CuSc₂PbO₆ (No. 187) / PBE / volume of the conventional unit cell: 128.5 Å³ / number of formula units Z: 1
Ta₂NbRu (No. 123) / PET-OMAD-S (machine-learned potential) / cell volume: 65.50 Å³ / number of atoms in the cell: 4
CaNi₃O₄ (No. 223) / PBEsol / conventional cell volume: 155.9 Å³ / number of atoms in the cell: 16 / volume per atom: 9.741 Å³
TaV₂N (No. 12) / r²SCAN / unit cell volume: 98.64 Å³ / number of formula units Z: 2
Mn4FeCo3Al4 (I4mm) / PBEsol / unit cell volume: 271.0 Å³ / number of atoms in the cell: 24
Tl₂SeO₄ (No. 5) / r²SCAN+rVV10 / volume of the conventional unit cell: 505.7 Å³ / number of formula units Z: 4 / volume per atom: 18.06 Å³
WSn₂S₃Se₃ (No. 156) / rev-vdW-DF2 / unit cell volume (9 atoms): 205.7 Å³
Ta₂Co (No. 140) / r²SCAN / volume of the unit cell (Z = 4): 183.9 Å³ / volume per atom: 15.33 Å³
Tc9Al8Ge10 (Cm) / r²SCAN / unit-cell volume: 765.2 Å³ / number of formula units Z: 2
WZ AlAs / PBE / conventional cell volume: 94.34 Å³ / number of formula units Z: 2
IrO₂ (No. 136) / PBE / unit cell volume (6 atoms): 64.90 Å³ / volume per atom: 10.82 Å³
LaPtPdIn (No. 186) / MACE-MPA-0 (machine-learned potential) / cell volume V (8 atoms): 182.0 Å³
CoNi3Ge2Si2 (Pm) / PBEsol / unit cell volume (Z = 1): 98.77 Å³
Na₁₂Zn₂SeS₇ (No. 156) / PET-OMat-S (machine-learned potential) / unit cell volume: 491.2 Å³ / number of formula units Z: 1
InSbO₄ (No. 18) / optB86b-vdW / volume of the conventional unit cell: 147.1 Å³ / number of atoms in the cell: 12
PtMg2 (Fm-3m) / PBE / unit cell volume (12 atoms): 247.7 Å³ / volume per atom: 20.64 Å³